DFT results

## KRaBi in F-43m
r²SCAN+rVV10 results
cell volume (12 atoms): 606.8 Å³

## Sr<sub>2</sub>Zr<sub>2</sub>Sb<sub>3</sub>Cl<sub>3</sub> in Amm2
PBE results
volume of the conventional unit cell (Z = 2): 631.0 Å³

## Hf<sub>3</sub>ZrO<sub>8</sub> in Cm
r²SCAN results
conventional cell volume: 473.4 Å³
number of formula units Z: 4

## Sc<sub>2</sub>RhIr in Fm-3m
r²SCAN results
cell volume V: 264.8 Å³
number of formula units Z: 4